formula	space group	method	n(Np 6d) per atom summed over filled states	occupied Np 6d band center relative to the Fermi level [eV]	n(Np 5f) per atom summed over filled states	occupied Np 5f band center relative to the Fermi level [eV]	n(O 2p) per atom summed over filled states	occupied O 2p band center relative to the Fermi level [eV]
NpOSe	P4/nmm	DFT (r2SCAN)	1.6	-4.00	3.9	-1.25	4.6	-4.81